Simulation summary

| Compound | Space group | System | Method | Result |
|---|---|---|---|---|
| hexagonal HfPdSi(101̄0) slab | P6̄2m, #189 | d_slab = 7.6 Å | PBEsol+DMFT | largest lasting moment of a d shell in the paramagnet 0.009 μB; largest instantaneous moment of a d shell 0.815 μB; mass enhancement of the quasiparticles 1.006 |
| D03 Fe₃Ge | - | In_Fe (next to 4 Fe and 4 Ge), dopant: In, 16.7% | PBEsol+DMFT | largest lasting moment of a d shell in the paramagnet 1.758 μB; largest instantaneous moment of a d shell 2.298 μB |
| orthorhombic Ag₃Co₂Ru₃ | Amm2, #38 | - | PBEsol+DMFT | largest lasting moment of a d shell in the paramagnet 0.602 μB; largest instantaneous moment of a d shell 1.606 μB; mass enhancement of the quasiparticles 1.651 |
| MgTaCo4Ga2 | P4/mmm | +1.5% uniaxial strain along [110] | PBEsol+DMFT | largest lasting moment of a d shell in the paramagnet 0.289 μB; largest instantaneous moment of a d shell 1.400 μB; mass enhancement of the quasiparticles 1.579 |
| Ta3Ti2CN4 | P-6m2 | on the lattice of Ta3V2CN4 | PBEsol+DMFT | largest lasting moment of a d shell in the paramagnet 0.176 μB; largest instantaneous moment of a d shell 1.472 μB; mass enhancement of the quasiparticles 1.172 |
| cubic HfIrRhSn | F4̄3m, #216 | - | PBEsol+DMFT | largest lasting moment of a d shell in the paramagnet 0.130 μB; largest instantaneous moment of a d shell 1.163 μB; mass enhancement of the quasiparticles 1.081 |
| cubic BaVS₃ (barium vanadium sulfide) | Pm3̄m, #221 | under an applied pressure of 6 GPa | PBEsol+DMFT | largest lasting moment of a d shell in the paramagnet 0.376 μB; largest instantaneous moment of a d shell 1.830 μB; mass enhancement of the quasiparticles 1.327 |
| TiPt2Si6 | P-3m1 | - | PBEsol+DMFT | largest lasting moment of a d shell in the paramagnet 0.165 μB; largest instantaneous moment of a d shell 1.665 μB; mass enhancement of the quasiparticles 1.083 |
| tetragonal CuSb₃Ti₂ | P4̄m2, #115 | - | PBEsol+DMFT | largest lasting moment of a d shell in the paramagnet 0.258 μB; largest instantaneous moment of a d shell 1.667 μB |
| tetragonal BaNb₄O₆ | P4/mmm, #123 | Pb_Nb (5-fold site), dopant: Pb, 25% | PBEsol+DMFT | largest lasting moment of a d shell in the paramagnet 0.073 μB; largest instantaneous moment of a d shell 1.563 μB |
| monoclinic Ni₂Pt₂Rh | C2/m, #12 | - | PBEsol+DMFT | largest lasting moment of a d shell in the paramagnet 0.298 μB; largest instantaneous moment of a d shell 1.269 μB; mass enhancement of the quasiparticles 1.544 |
| cubic AlIrMgTi | F4̄3m, #216 | - | PBEsol+DMFT | largest lasting moment of a d shell in the paramagnet 0.037 μB; largest instantaneous moment of a d shell 1.637 μB |
| Mg2Al2MnS6 | C2/m | - | PBEsol+DMFT | largest lasting moment of a d shell in the paramagnet 4.771 μB; largest instantaneous moment of a d shell 4.794 μB |
| tetragonal Br₂Cl₄CsRbRu | I4̄m2, #119 | - | PBEsol+DMFT | largest lasting moment of a d shell in the paramagnet 1.728 μB; largest instantaneous moment of a d shell 2.118 μB |
| CoPt2Cu5 | I4/mmm | - | PBEsol+DMFT | largest lasting moment of a d shell in the paramagnet 1.690 μB; largest instantaneous moment of a d shell 1.860 μB |
| monoclinic As₄Ni₃PdZr₃ | Pm, #6 | - | PBEsol+DMFT | largest lasting moment of a d shell in the paramagnet 0.034 μB; largest instantaneous moment of a d shell 0.996 μB; mass enhancement of the quasiparticles 1.125 |
| Ti2NbGe2Si4 | C222 | - | PBEsol+DMFT | largest lasting moment of a d shell in the paramagnet 0.066 μB; largest instantaneous moment of a d shell 1.720 μB; mass enhancement of the quasiparticles 1.090 |
| triclinic CoO₇S₂ | P1̄, #2 | - | PBEsol+DMFT | largest lasting moment of a d shell in the paramagnet 2.865 μB; largest instantaneous moment of a d shell 2.889 μB |
| TiO | P-62m | - | PBEsol+DMFT | largest lasting moment of a d shell in the paramagnet 0.083 μB; largest instantaneous moment of a d shell 1.474 μB; mass enhancement of the quasiparticles 1.220 |
| orthorhombic Mg₅Sc₃ | Cmmm, #65 | Mn_Sc (14-fold site), 1/12 substitution | PBEsol+DMFT | largest lasting moment of a d shell in the paramagnet 3.607 μB; largest instantaneous moment of a d shell 3.696 μB |
| rhombohedral NiRh₄Si₂ | R3̄m, #166 | - | PBEsol+DMFT | largest lasting moment of a d shell in the paramagnet 0.343 μB; largest instantaneous moment of a d shell 1.191 μB; mass enhancement of the quasiparticles 1.517 |
| cubic AlCo₂Mo(110) slab | Fm3̄m, #225 | d_slab = 8.2 Å | PBEsol+DMFT | largest lasting moment of a d shell in the paramagnet 0.591 μB; largest instantaneous moment of a d shell 1.847 μB; mass enhancement of the quasiparticles 1.796 |
| MgNbCo2 | P4/mmm | (110) surface, 4.3 Å film | PBEsol+DMFT | largest lasting moment of a d shell in the paramagnet 0.201 μB; largest instantaneous moment of a d shell 1.763 μB; mass enhancement of the quasiparticles 1.353 |
| ScTiP2 | R-3m | - | PBEsol+DMFT | largest lasting moment of a d shell in the paramagnet 0.151 μB; largest instantaneous moment of a d shell 1.577 μB; mass enhancement of the quasiparticles 1.136 |